{"compound": "Dion–Jacobson layered perovskite CsLaNb2O7", "system": "positive charge carriers (holes)", "method": "HSE06 with spin–orbit coupling", "900 K Seebeck coefficient when doped to 1e+18 carriers per cubic centimeter [uV/K]": 810, "900 K Seebeck coefficient when doped to 1e+19 carriers per cubic centimeter [uV/K]": 611, "900 K Seebeck coefficient when doped to 1e+20 carriers per cubic centimeter [uV/K]": 413, "900 K Seebeck coefficient when doped to 1e+21 carriers per cubic centimeter [uV/K]": 219}
{"compound": "Hf3PtS3Se5", "space_group": "P3m1, no. 156", "method": "hybrid DFT (HSE06)", "calculated energy gap [eV]": 0.74}
{"compound": "Ta4NbRu", "space_group": "P4/mmm", "method": "DFT (r2SCAN)", "L*": 81, "CIE 1976 a* coordinate": 1, "b* value": 5, "C*": 5}
{"compound": "zincblende magnesium monosulfide", "method": "full matrix elements in PBEsol, on HSE06's bands", "hole mobility μh (full matrix elements) [cm² V⁻¹ s⁻¹]": 8}
{"compound": "Pd2GeO6", "space_group": "C2/m", "system": "at 300 K", "method": "r²SCAN+rVV10", "median vg (heat carriers, highest-κ direction) [km/s]": 4.1, "κ-weighted median phonon lifetime for transport along the most conductive direction [ps]": 21}
{"compound": "O6ScV3", "space_group": "R3, no. 146", "method": "DFT (r2SCAN)", "ρ_calc [g/cm³]": 4.683, "avg. NN distance rNN [angstrom]": 1.984, "a-axis length [angstrom]": 5.083, "unit-cell edge length c [angstrom]": 13.97, "mean separation ⟨d⟩ between vanadium and its 6 closest neighbors [angstrom]": 2.024, "mean separation ⟨d⟩ between scandium and its 6 closest neighbors [angstrom]": 2.118}
{"compound": "B3Fe2", "space_group": "P2_1/m, no. 11", "system": "double counting: fixed, bands: pbesol, kelvin: 600", "method": "PBEsol+DMFT at 600 K with a fixed double counting, paramagnetic", "DMFT gap in the paramagnetic phase [eV]": 0.0, "DMFT mass renormalization": 2.41, "DMFT-calculated electronic heat capacity coefficient per f.u. [mJ/(mol K²)]": 34.6, "largest long-lived local moment of the paramagnet along a single axis from dynamical mean-field theory [μB]": 1.08, "highest DMFT-calculated instantaneous local moment along the quantization axis [μB]": 1.95}
{"compound": "RhGe13Si17P", "space_group": "Pm", "method": "DFT (r2SCAN)", "elastic shear modulus [GPa]": 57.6, "Young's modulus E [GPa]": 142, "Poisson's ratio": 0.23, "ρ_calc [g/cm³]": 3.86, "hydrostatic bulk modulus [GPa]": 88.3, "AU": 0.32}
{"compound": "Rb2TiBr2Cl4", "space_group": "I4/mmm", "method": "r²SCAN+rVV10", "density of states effective mass for electrons [m_0]": 6.7, "Nc at 300 K [per cm³]": 4.3e+20, "gap to the next-higher conduction band [eV]": 0.00, "effective mass of a hole (m*h) [m_0]": 1.6, "hole density-of-states effective mass [m_0]": 4.0, "effective density of states in the valence band at 300 K [per cm³]": 2e+20}
{"compound": "Ba2CuIrO6", "space_group": "I4/m, no. 87", "system": "calculated at 300 K", "method": "DFT (r2SCAN)", "lattice thermal conductivity κL of an individual 100 nm crystallite along the a axis [W/(m·K)]": 3.0, "κL along b in a single 100 nm grain [W/(m·K)]": 3.0, "lattice thermal conductivity along the c axis within a single 100 nm grain [W/(m·K)]": 1.9}
{"compound": "CuSe2 (copper diselenide)", "space_group": "C2/m, no. 12", "method": "DFT (r2SCAN)", "calculated energy gap [eV]": 0.00, "experiment": "CuSe2 (phase not stated): band gap 0 eV (a metal, no gap)"}
{"compound": "MnCu4Al", "space_group": "Cmmm", "method": "DFT (r2SCAN)", "unscreened intraband plasma energy [eV]": 6.83, "lowest unscreened intraband plasma energy over electric-field directions [eV]": 6.22, "first (lowest) plasmon energy [eV]": 14.38, "quasi-static Q_LSPR (−ε1/ε2) at 633 nm": 0.44, "solar absorptance αs (opaque) [%]": 35, "visible light transmission (VLT) through a 10 nm film [%]": 34}
{"compound": "B2CoNi", "space_group": "Amm2, no. 38", "method": "DFT (PBEsol)", "K0 [GPa]": 304}
{"compound": "CaSn(BO3)2", "space_group": "R-3", "system": "O vacancy", "method": "r²SCAN with HSE06 band edges", "remark": "further charges may be stable", "ZPL (h⁺ capture at q = 0) [eV]": 2.97, "Franck-Condon shift dFC for capture of a hole by a center of charge 0 [eV]": 2.01, "mean phonon energy of the q → q + 1 hole-capture transition with q = 0 [meV]": 58, "lower bound on the Huang–Rhys factor S for hole capture in charge state 0": 34.5, "classical activation barrier to radiationless hole capture at a centre of charge 0 [eV]": 0.12, "peak photon energy emitted if hole capture by the 0 charge state is radiative [eV]": 0.97}
{"compound": "TlCaVCl6", "space_group": "P312", "method": "r²SCAN+U+rVV10", "magnitude of CQ(Cl) [MHz]": 17.3, "highest nuclear quadrupole resonance frequency of chlorine [MHz]": 9.05}
{"compound": "AgBr8Tl2U", "space_group": "P2/m, no. 10", "method": "r²SCAN+U", "energy above the convex hull [meV/atom]": 57, "ρ_calc [g/cm³]": 4.97}
{"compound": "Cu2CdSnS4", "space_group": "Pmn21", "method": "DFT (r2SCAN)", "Cu-projected mean phonon frequency [cm⁻¹]": 110, "Cd-projected mean phonon frequency [cm⁻¹]": 97, "Sn-projected mean phonon frequency [cm⁻¹]": 141, "S-projected mean phonon frequency [cm⁻¹]": 257}
{"compound": "BiSb (bismuth antimonide)", "space_group": "R3m, no. 160", "system": "(11-20) surface plane", "method": "r²SCAN+D4", "surface formation energy [J m⁻²]": 0.61}
{"compound": "Er3Si5 on Ga2AsP(001)", "method": "DFT (r2SCAN)", "interfacial energy γ [J m⁻²]": 0.04}
{"compound": "wurtzite aluminium nitride", "system": "C substituting for N next to Mg substituting for Al", "method": "DFT (r2SCAN)", "remark": "C_N–Mg_Al(+4) can rearrange into a lower defect; C_N–Mg_Al(+4) may not be converged", "metastable (+4/+3) thermodynamic transition level above the valence band edge [eV]": 0.20}
{"compound": "Pd2Si (dipalladium silicide)", "space_group": "Pnma, no. 62", "method": "DFT (r2SCAN)", "Tc using a Morel–Anderson pseudopotential μ* of 0.10 [K]": 0.00, "Tc using a Morel–Anderson pseudopotential μ* of 0.16 [K]": 0.00}
{"compound": "AsCd3Cr9S15", "space_group": "Pm, no. 6", "system": "(110) surface plane", "method": "DFT (r2SCAN)", "surface formation energy [J m⁻²]": 0.70}
{"compound": "YbCo2", "space_group": "Fd-3m", "system": "Mn substituting for Co, 1 in 16", "method": "DFT (PBEsol)", "spin polarisation in the vicinity of the Fermi level [%]": -55.41}
{"compound": "MgMnGa4Se8", "space_group": "P-4", "method": "r²SCAN+rVV10", "cell volume per atom [Å^3/atom]": 24.9}
{"compound": "FeLi4O6Pb", "space_group": "C2, no. 5", "method": "r²SCAN+U", "energy above the convex hull [meV/atom]": 36, "ρ_calc [g/cm³]": 5.48, "formation energy with SOC [eV per atom]": -1.703}
{"compound": "EuFMoO4", "space_group": "P2_1/c, no. 14", "system": "(010) surface plane, top layer O, then O", "method": "DFT (r2SCAN)", "surface formation energy [J m⁻²]": 0.46}
{"compound": "C13H17N3O4", "space_group": "P-1, no. 2", "method": "r²SCAN+rVV10", "calculated energy gap [eV]": 1.96}
{"compound": "N3NbSc2", "space_group": "Pnma, no. 62", "method": "DFT (r2SCAN)", "per-atom electron population of the occupied Sc(3d) states": 1.5, "normalized first moment of the occupied Sc 3d projected density of states about EF [eV]": -4.24, "per-atom electron population of the occupied Nb(4d) states": 3.3, "normalized first moment of the occupied Nb 4d projected density of states about EF [eV]": -4.22, "per-atom electron population of the occupied N(2p) states": 4.2, "normalized first moment of the occupied N 2p projected density of states about EF [eV]": -4.81}
{"compound": "Ir2Mn", "space_group": "Pnma, no. 62", "method": "DFT (r2SCAN)", "elastic shear modulus [GPa]": 130, "Young's modulus E [GPa]": 333, "Poisson's ratio": 0.28, "ρ_calc [g/cm³]": 17.6, "hydrostatic bulk modulus [GPa]": 250, "AU": 0.28}
{"compound": "Ga3Y", "space_group": "Pm-3m, no. 221", "system": "biaxially strained by -3% in the (001) plane", "method": "LAK", "density of states within about 0.2 eV of the Fermi energy [states/eV per atom]": 0.394}
{"compound": "Be2NiSe4Si", "space_group": "I-4, no. 82", "method": "hybrid DFT (HSE06)", "calculated energy gap [eV]": 1.12}
{"compound": "K3S3Ti", "space_group": "C2/m, no. 12", "method": "r²SCAN+rVV10", "energy above the convex hull [meV/atom]": 6, "cohesive energy [eV per atom]": 3.93, "ρ_calc [g/cm³]": 2.20}